Calculated properties

SrTiO₂ (strontium titanium oxide) (space group C2/m) was studied in r²SCAN+U, where its volume of the unit cell equals 943.4 Å³ and its number of atoms in the cell equals 64.
ordered Ga₀.₅Al₀.₅Sb (space group P4̄m2) was studied in GGA-PBEsol, where its volume of the unit cell (4 atoms) equals 115.5 Å³ and its volume per atom equals 28.88 Å³.
Mn₂Ga₂S₅ (manganese gallium sulfide) (space group P3̄m1) was studied in GGA-PBE, where its volume of the unit cell equals 192.3 Å³ and its number of atoms in the cell equals 9.
MgCdO2 (space group Pna21) was studied in r²SCAN, where its volume of the unit cell equals 221.6 Å³, its number of formula units Z equals 4 and its volume per atom equals 13.85 Å³.
Within PET-MAD-S 1.6 (machine-learned potential), ordered Mo₁.₅W₁.₅Al₄ (space group Amm2) is found to have a volume of the unit cell (28 atoms) of 426.4 Å³.
Within r²SCAN+rVV10, Mo1 Pt1 Se2 Te2 (space group P3̄m1) is found to have a volume of the unit cell of 144.1 Å³ and a number of formula units Z of 1.
HfSi (space group Fm-3m) was studied in LDA, where its volume of the unit cell equals 145.5 Å³ and its number of atoms in the cell equals 8.
Within r²SCAN+rVV10, K₆HgTe₄ (potassium mercury telluride) (space group P6₃mc) is found to have a volume of the unit cell of 859.8 Å³, a number of atoms in the cell of 22 and a volume per atom of 39.08 Å³.
Within r²SCAN+D3(BJ), H1 Si1 (space group R3̄m) is found to have a volume of the unit cell (hexagonal axes) of 188.9 Å³ and a number of formula units Z of 6.
Al2 Ge6 Sc3 Te1 Zr6 (space group Pmmn) was studied in r²SCAN+rVV10, where its volume of the unit cell (36 atoms) equals 706.0 Å³ and its volume per atom equals 19.61 Å³.
Within LDA, In₆Se₇ (indium selenide) (space group P2₁/m) is found to have a volume of the unit cell (26 atoms) of 641.9 Å³.
Within HSEsol, the Hf-Cu compound HfCu₂ (space group P6/mmm) is found to have a volume of the unit cell (Z = 1) of 43.95 Å³.
the La-Co-Rh-In compound La₆CoRhIn₂ (space group P1̄) was studied in r²SCAN, where its volume of the unit cell equals 315.4 Å³ and its number of atoms in the cell equals 10.
Within PET-OMat-S (machine-learned potential), FeC₂ (iron carbide) (space group Immm) is found to have a volume of the unit cell of 46.76 Å³ and a number of formula units Z of 2.
Within r²SCAN, Na8SF6 (space group R-3) is found to have a volume of the unit cell (hexagonal axes, 45 atoms) of 697.9 Å³ and a volume per atom of 15.51 Å³.
Within GGA-PBE, F1 O1 V1 (space group Pca2₁) is found to have a volume of the unit cell of 132.4 Å³ and a number of atoms in the cell of 12.